junction between GaSb and InxAl1−xAs (x = 0.8125) on In0.555Ga0.445As(110) / HSE06 with spin–orbit coupling / conduction-band offset (In0.8125Al0.1875As minus GaSb) -0.501 eV / valence-band offset (GaSb minus In0.8125Al0.1875As) 0.870 eV / calculated bandgap of GaSb 0.404 eV / calculated bandgap of In0.8125Al0.1875As 0.774 eV
In0.125Ga0.875As0.8125P0.1875/In0.4375Al0.3125Ga0.25As0.3125P0.6875 on GaAs(001) / HSE06 with spin–orbit coupling / conduction-band offset (In0.4375Al0.3125Ga0.25As0.3125P0.6875 minus In0.125Ga0.875As0.8125P0.1875) 0.301 eV / valence-band offset (In0.125Ga0.875As0.8125P0.1875 minus In0.4375Al0.3125Ga0.25As0.3125P0.6875) 0.368 eV / calculated bandgap of In0.125Ga0.875As0.8125P0.1875 1.30 eV / calculated bandgap of In0.4375Al0.3125Ga0.25As0.3125P0.6875 1.97 eV
junction between β-Ga2O3 and β-AlInxGa1−xO3 (x = 0.5) on β-Ga2O3(010) / a dielectric-dependent hybrid with spin–orbit coupling / conduction-band offset (β-AlIn0.5Ga0.5O3 minus β-Ga2O3) 0.0607 eV / calculated bandgap of β-Ga2O3 5.04 eV / calculated bandgap of β-AlIn0.5Ga0.5O3 5.14 eV
junction between ZnSe and ZnS0.25Se0.5625Te0.1875 on GaAs(001) / HSE06 with spin–orbit coupling / conduction-band offset (ZnS0.25Se0.5625Te0.1875 minus ZnSe) 0.019 eV / valence-band offset (ZnSe minus ZnS0.25Se0.5625Te0.1875) -0.253 eV / calculated bandgap of ZnSe 2.318 eV / calculated bandgap of ZnS0.25Se0.5625Te0.1875 2.084 eV
In0.0625Al0.0625Ga0.875P/GaP on GaP(001) / HSE06 with spin–orbit coupling / conduction-band offset (GaP minus In0.0625Al0.0625Ga0.875P) 0.048 eV / valence-band offset (In0.0625Al0.0625Ga0.875P minus GaP) 0.003 eV / calculated bandgap of In0.0625Al0.0625Ga0.875P 2.167 eV / calculated bandgap of GaP 2.218 eV
junction between AlxGa1−xAs (x = 0.625) and CdxMg1−xS (x = 0.0625) on GaAs(110) / HSE06 with spin–orbit coupling (remark: this method failed a lab check: barrier for electrons) / conduction-band offset (Cd0.0625Mg0.9375S minus Al0.625Ga0.375As) -0.011 eV
junction between In0.125Ga0.875As0.3125Sb0.6875 and In0.25Al0.75As0.5625Sb0.4375 on InP(001) / HSE06 with spin–orbit coupling / conduction-band offset (In0.25Al0.75As0.5625Sb0.4375 minus In0.125Ga0.875As0.3125Sb0.6875) 0.418 eV / valence-band offset (In0.125Ga0.875As0.3125Sb0.6875 minus In0.25Al0.75As0.5625Sb0.4375) 0.572 eV / calculated bandgap of In0.125Ga0.875As0.3125Sb0.6875 0.498 eV / calculated bandgap of In0.25Al0.75As0.5625Sb0.4375 1.488 eV
InP/In0.4375Ga0.5625As0.8125P0.1875 on InP(001) / HSE06 with spin–orbit coupling / conduction-band offset (In0.4375Ga0.5625As0.8125P0.1875 minus InP) -0.205 eV / valence-band offset (InP minus In0.4375Ga0.5625As0.8125P0.1875) -0.424 eV / calculated bandgap of InP 1.384 eV / calculated bandgap of In0.4375Ga0.5625As0.8125P0.1875 0.755 eV
junction between HgxCd1−xS (x = 0.0625) and HgxZn1−xSe (x = 0.5) on InP(110) / HSE06 with spin–orbit coupling / conduction-band offset (Hg0.5Zn0.5Se minus Hg0.0625Cd0.9375S) -0.354 eV / valence-band offset (Hg0.0625Cd0.9375S minus Hg0.5Zn0.5Se) -0.753 eV / calculated bandgap of Hg0.0625Cd0.9375S 1.957 eV / calculated bandgap of Hg0.5Zn0.5Se 0.850 eV
junction between In0.5625Ga0.4375As0.1875P0.8125 and GaAs on GaAs(001) / HSE06 with spin–orbit coupling / conduction-band offset (GaAs minus In0.5625Ga0.4375As0.1875P0.8125) 0.002 eV / valence-band offset (In0.5625Ga0.4375As0.1875P0.8125 minus GaAs) -0.286 eV / calculated bandgap of In0.5625Ga0.4375As0.1875P0.8125 1.588 eV / calculated bandgap of GaAs 1.304 eV
AlAs0.5625P0.4375/AlP on In0.125Al0.875P(001) / HSE06 with spin–orbit coupling / conduction-band offset (AlP minus AlAs0.5625P0.4375) -0.148 eV / valence-band offset (AlAs0.5625P0.4375 minus AlP) 0.356 eV / calculated bandgap of AlAs0.5625P0.4375 1.942 eV / calculated bandgap of AlP 2.150 eV
junction between AlAs1−xSbx (x = 0.5625) and Al0.0625Ga0.9375As0.4375Sb0.5625 on AlAs0.4375Sb0.5625(001) / HSE06 with spin–orbit coupling / conduction-band offset (Al0.0625Ga0.9375As0.4375Sb0.5625 minus AlAs0.4375Sb0.5625) -0.373 eV / valence-band offset (AlAs0.4375Sb0.5625 minus Al0.0625Ga0.9375As0.4375Sb0.5625) -0.452 eV / calculated bandgap of AlAs0.4375Sb0.5625 1.515 eV / calculated bandgap of Al0.0625Ga0.9375As0.4375Sb0.5625 0.690 eV
junction between GaAs1−xPx (x = 0.9375) and GaAs1−xPx (x = 0.75) on Al0.25Ga0.75P(001) / HSE06 with spin–orbit coupling / conduction-band offset (GaAs0.25P0.75 minus GaAs0.0625P0.9375) -0.008 eV / valence-band offset (GaAs0.0625P0.9375 minus GaAs0.25P0.75) -0.159 eV / calculated bandgap of GaAs0.0625P0.9375 2.169 eV / calculated bandgap of GaAs0.25P0.75 2.001 eV
CdTe/Zn0.4375Cd0.0625Mg0.5Te on CdTe(001) / HSE06 with spin–orbit coupling / conduction-band offset (Zn0.4375Cd0.0625Mg0.5Te minus CdTe) 0.625 eV / valence-band offset (CdTe minus Zn0.4375Cd0.0625Mg0.5Te) 0.224 eV / calculated bandgap of CdTe 1.27 eV / calculated bandgap of Zn0.4375Cd0.0625Mg0.5Te 2.11 eV
junction between Si1−xGex (x = 0.25) and Si on Si0.25Ge0.75(001) / HSE06 with spin–orbit coupling / conduction-band offset (Si minus Si0.75Ge0.25) -0.198 eV / valence-band offset (Si0.75Ge0.25 minus Si) 0.122 eV / calculated bandgap of Si0.75Ge0.25 0.704 eV / calculated bandgap of Si 0.627 eV; vs experimental value: the interface of Si with Si0.75Ge0.25: conduction band offset 0 eV (in size, film, strained, on unstrained Si (y = 0), error 60 meV, in situ x-ray photoemission); the interface of Si0.75Ge0.25 with Si: valence band offset 0.13 eV (Si0.75Ge0.25's edge is the higher)
junction between Zn0.1875Cd0.8125Se0.5625Te0.4375 and HgxMg1−xSe (x = 0.625) on GaSb(001) / HSE06 with spin–orbit coupling / conduction-band offset (Hg0.625Mg0.375Se minus Zn0.1875Cd0.8125Se0.5625Te0.4375) -0.608 eV / valence-band offset (Zn0.1875Cd0.8125Se0.5625Te0.4375 minus Hg0.625Mg0.375Se) 0.327 eV / calculated bandgap of Zn0.1875Cd0.8125Se0.5625Te0.4375 1.203 eV / calculated bandgap of Hg0.625Mg0.375Se 0.922 eV
In0.4375Ga0.5625P0.1875Sb0.8125/Al0.375Ga0.625Sb on GaSb(001) / HSE06 with spin–orbit coupling / conduction-band offset (Al0.375Ga0.625Sb minus In0.4375Ga0.5625P0.1875Sb0.8125) 0.563 eV / valence-band offset (In0.4375Ga0.5625P0.1875Sb0.8125 minus Al0.375Ga0.625Sb) 0.120 eV / calculated bandgap of In0.4375Ga0.5625P0.1875Sb0.8125 0.376 eV / calculated bandgap of Al0.375Ga0.625Sb 1.058 eV
junction between BiAlxLu1−xO3 (x = 0.75) and KNbxSb1−xO3 (x = 0.25) on KNb0.25Sb0.75O3(001) / a dielectric-dependent hybrid with spin–orbit coupling (remark: this method failed a lab check: barrier for electrons) / conduction-band offset (KNb0.25Sb0.75O3 minus BiAl0.75Lu0.25O3) -0.752 eV
In0.4375Al0.5625P0.1875Sb0.8125/InAs0.5625P0.125Sb0.3125 on InAs(001) / HSE06 with spin–orbit coupling / conduction-band offset (InAs0.5625P0.125Sb0.3125 minus In0.4375Al0.5625P0.1875Sb0.8125) -1.171 eV / valence-band offset (In0.4375Al0.5625P0.1875Sb0.8125 minus InAs0.5625P0.125Sb0.3125) 0.029 eV / calculated bandgap of In0.4375Al0.5625P0.1875Sb0.8125 1.213 eV
junction between KxNa1−xNbO3 (x = 0.5) and SrGeO3 on SrTiO3(001) / a dielectric-dependent hybrid with spin–orbit coupling (remark: this method failed a lab check: barrier for electrons) / conduction-band offset (SrGeO3 minus K0.5Na0.5NbO3) -0.693 eV
AgTaO3/BaTiO3 on BaTiO3(001) / a dielectric-dependent hybrid with spin–orbit coupling (remark: this method failed a lab check: barrier for electrons) / conduction-band offset (BaTiO3 minus AgTaO3) -0.338 eV
junction between β-Al1.5In0.25Ga0.25O3 and β-AlGaO3 on β-Ga2O3(001) / a dielectric-dependent hybrid with spin–orbit coupling / conduction-band offset (β-AlGaO3 minus β-Al1.5In0.25Ga0.25O3) 0.008 eV / calculated bandgap of β-Al1.5In0.25Ga0.25O3 6.210 eV / calculated bandgap of β-AlGaO3 6.044 eV
junction between CdS0.1875Se0.5Te0.3125 and HgxZn1−xTe (x = 0.25) on GaSb(001) / HSE06 with spin–orbit coupling / conduction-band offset (Hg0.25Zn0.75Te minus CdS0.1875Se0.5Te0.3125) 0.700 eV / valence-band offset (CdS0.1875Se0.5Te0.3125 minus Hg0.25Zn0.75Te) -0.621 eV / calculated bandgap of CdS0.1875Se0.5Te0.3125 1.200 eV / calculated bandgap of Hg0.25Zn0.75Te 1.279 eV
junction between Ge1−xSnx (x = 0.0625) and Si0.125Ge0.75Sn0.125 on Si0.25Ge0.75(001) / HSE06 with spin–orbit coupling / conduction-band offset (Si0.125Ge0.75Sn0.125 minus Ge0.9375Sn0.0625) 0.0289 eV / valence-band offset (Ge0.9375Sn0.0625 minus Si0.125Ge0.75Sn0.125) -0.00925 eV / calculated bandgap of Ge0.9375Sn0.0625 0.521 eV / calculated bandgap of Si0.125Ge0.75Sn0.125 0.540 eV
junction between GaAs1−xSbx (x = 0.25) and In0.125Al0.125Ga0.75As0.9375Sb0.0625 on GaAs(001) / HSE06 with spin–orbit coupling / conduction-band offset (In0.125Al0.125Ga0.75As0.9375Sb0.0625 minus GaAs0.75Sb0.25) -0.0491 eV / valence-band offset (GaAs0.75Sb0.25 minus In0.125Al0.125Ga0.75As0.9375Sb0.0625) 0.266 eV / calculated bandgap of GaAs0.75Sb0.25 0.941 eV / calculated bandgap of In0.125Al0.125Ga0.75As0.9375Sb0.0625 1.16 eV
junction between LaxY1−xAlO3 (x = 0.5) and SrTiO3 on LaAlO3(001) / a dielectric-dependent hybrid with spin–orbit coupling (remark: this method failed a lab check: barrier for electrons) / conduction-band offset (SrTiO3 minus La0.5Y0.5AlO3) -2.62 eV
junction between Ge and InxGa1−xAs (x = 0.125) on GaAs(110) / HSE06 with spin–orbit coupling (remark: this method failed a lab check: barrier for electrons) / conduction-band offset (In0.125Ga0.875As minus Ge) -0.103 eV
junction between CdS1−xTex (x = 0.3125) and AlAs1−xSbx (x = 0.875) on InAs(110) / HSE06 with spin–orbit coupling (remark: this method failed a lab check: barrier for electrons) / conduction-band offset (AlAs0.125Sb0.875 minus CdS0.6875Te0.3125) 1.116 eV
junction between β-(AlxGa1−x)2O3 (x = 0.375) and β-AlxIn1−xGaO3 (x = 0.75) on β-Al0.75Ga1.25O3(−201) / a dielectric-dependent hybrid with spin–orbit coupling / conduction-band offset (β-Al0.75In0.25GaO3 minus β-Al0.75Ga1.25O3) -0.101 eV / calculated bandgap of β-Al0.75Ga1.25O3 5.946 eV / calculated bandgap of β-Al0.75In0.25GaO3 5.620 eV
Al0.4375Ga0.5625Sb/In0.1875Al0.1875Ga0.625As0.125Sb0.875 on InP0.625Sb0.375(001) / HSE06 with spin–orbit coupling / conduction-band offset (In0.1875Al0.1875Ga0.625As0.125Sb0.875 minus Al0.4375Ga0.5625Sb) -0.384 eV / valence-band offset (Al0.4375Ga0.5625Sb minus In0.1875Al0.1875Ga0.625As0.125Sb0.875) -0.087 eV / calculated bandgap of Al0.4375Ga0.5625Sb 1.124 eV / calculated bandgap of In0.1875Al0.1875Ga0.625As0.125Sb0.875 0.652 eV
junction between Si1−xGex (x = 0.6875) and Si1−xGex (x = 0.875) on Si0.25Ge0.75(001) / HSE06 with spin–orbit coupling / conduction-band offset (Si0.125Ge0.875 minus Si0.3125Ge0.6875) 0.127 eV / valence-band offset (Si0.3125Ge0.6875 minus Si0.125Ge0.875) -0.169 eV / calculated bandgap of Si0.3125Ge0.6875 0.900 eV / calculated bandgap of Si0.125Ge0.875 0.858 eV
MgS/Zn0.125Mg0.875S on ZnSe(001) / HSE06 with spin–orbit coupling / conduction-band offset (Zn0.125Mg0.875S minus MgS) -0.112 eV / valence-band offset (MgS minus Zn0.125Mg0.875S) -0.172 eV / calculated bandgap of MgS 4.539 eV / calculated bandgap of Zn0.125Mg0.875S 4.255 eV